Simulation summary

C1 Fe3 (space group Pnma) / MACE-MPA-0 (machine-learned potential) / unit cell volume (Z = 4) 152.6 Å³ / volume per atom 9.535 Å³
alpha-NaFeO2-type KBiSe$_{2}$ / r2SCAN / unit cell volume (hexagonal axes) 365.6 Å³ / number of formula units Z 3
Br6 Ni1 V2 (space group P2/m) / r²SCAN+rVV10 / unit cell volume 426.8 Å³ / number of formula units Z 2
Co2 Fe3 Ni3 (space group P4mm) / PBEsol / unit cell volume 85.37 Å³ / number of atoms in the cell 8 / volume per atom 10.67 Å³
C1 Hf2 N5 Zr4 (space group C2/m) / PBEsol / unit cell volume (Z = 2) 283.3 Å³
Cd1 In1 La1 Se2 Te1 (space group Pm) / r2SCAN / unit cell volume (12 atoms) 408.7 Å³
Fe1 Mn1 Pt2 (space group Pmmm) / PBEsol (remark: not the ground state) / unit cell volume (4 atoms) 55.00 Å³
TaMoN2 (space group P-6m2) / PBEsol / unit cell volume (4 atoms) 40.67 Å³
ordered Al$_{0.25}$In$_{0.75}$N (space group Cm) / GFN1-xTB (tight binding) / unit cell volume 257.3 Å³ / number of atoms in the cell 16 / volume per atom 16.08 Å³
D03 Fe3Ga (space group Fm-3m) / PBEsol / unit cell volume (Z = 4) 185.0 Å³ / volume per atom 11.56 Å³
Li1 Mg1 O3 Tl1 (space group Imm2) / PET-OMat-S (machine-learned potential) / unit cell volume (12 atoms) 139.8 Å³
Lu4P2S3 (space group Cm) / r2SCAN / unit cell volume (18 atoms) 414.5 Å³
Cu1 Fe1 Se2 (space group R3m) / r2SCAN / unit cell volume (hexagonal axes) 254.6 Å³ / number of atoms in the cell 12 / volume per atom 21.22 Å³
Cu2 Mg1 Sr1 Zn2 (space group P$\bar{3}$m1) / r2SCAN / unit cell volume 116.2 Å³ / number of formula units Z 1
Al2 B1 In1 N4 (space group P2/m) / MS0 / unit cell volume 73.77 Å³ / number of formula units Z 1
Sn1 Te2 (space group P6$_{3}$mc) / vdW-DF3-opt2 / unit cell volume 187.5 Å³ / number of formula units Z 2
Ag1 Au1 Ba1 S2 (space group Cmme) / optPBE-vdW / unit cell volume 477.0 Å³ / number of atoms in the cell 20
Lu3Zr4N8 (space group C2/m) / r2SCAN / unit cell volume 395.4 Å³ / number of formula units Z 2
H2 S2 Zr1 (space group C2/m) / r²SCAN+D3(BJ) (remark: doubtful) / unit cell volume 193.9 Å³ / number of formula units Z 2
Al2 Co1 Pt1 (space group P2$_{1}$) / PBEsol / unit cell volume (8 atoms) 105.8 Å³
As1 F32 Ge7 (space group I$\bar{4}$3m) / optB86b-vdW / unit cell volume (Z = 2) 1294 Å³
ordered IrAsSe$_{0.75}$S$_{0.25}$ (space group R3) / SCAN+rVV10 / unit cell volume (hexagonal axes) 609.6 Å³ / number of atoms in the cell 36
Se8 Sn2 Th3 (space group R$\bar{3}$m) / r²SCAN+rVV10 / unit cell volume (hexagonal axes) 1379 Å³ / number of formula units Z 3
Cu2 F1 N1 (space group I4$_{1}$/amd) / r2SCAN / unit cell volume 165.3 Å³ / number of formula units Z 4 / volume per atom 10.33 Å³